At the r2SCAN level, zinc beryllium oxide (ZnBe$_4$O$_5$) (Cmc2$_1$) shows a unit cell volume (40 atoms) of 307.2 Å³. At the r²SCANh level, gallium selenide (Ga$_2$Se$_5$) (I4/m) shows a volume of the conventional unit cell of 353.2 Å³ and a number of formula units Z of 2. At the r²SCAN+U level, rubidium mercury nickel fluoride (Rb$_2$HgNiF$_6$) (Fm-3m) shows a unit cell volume of 633.2 Å³, a number of atoms in the cell of 40 and a volume per atom of 15.83 Å³. At the PBE level, Li4SrBi2 (R-3m) shows a unit cell volume (hexagonal axes, Z = 3) of 520.2 Å³ and a volume per atom of 24.77 Å³. At the HSE06 level, potassium indium telluride (KInTe$_2$) (I4/mcm) shows a unit-cell volume of 567.0 Å³ and a number of formula units Z of 4. At the r2SCAN level, copper zinc oxide (Cu$_3$Zn$_2$O$_5$) (P2) shows a conventional cell volume of 896.8 Å³, a number of formula units Z of 8 and a volume per atom of 11.21 Å³. According to r2SCAN, Mg14Rh6IrCu21 (P-1) has a unit cell volume (Z = 1) of 607.7 Å³. At the PBEsol level, tungsten molybdenum vanadium carbide (WMo$_3$VC$_5$) (Amm2) shows a unit cell volume (20 atoms) of 199.4 Å³ and a volume per atom of 9.969 Å³. According to LDA, Ga$_2$ZnS$_2$Te$_2$ (C2) has a volume of the conventional unit cell of 343.3 Å³, a number of formula units Z of 2 and a volume per atom of 24.52 Å³. At the HSE06 level, vanadium cobalt nickel silicide (V$_4$CoNi$_3$Si$_4$) (Pmm2) shows a cell volume of 158.6 Å³ and a number of atoms in the cell of 12. According to r2SCAN, Cd$_3$Hg$_2$S$_3$Te$_2$ (R3m) has a cell volume (hexagonal axes) of 879.0 Å³, a number of formula units Z of 3 and a volume per atom of 29.30 Å³. At the r2SCAN level, Mg2Ge (P4/nmm) shows a unit-cell volume of 121.3 Å³ and a number of formula units Z of 2.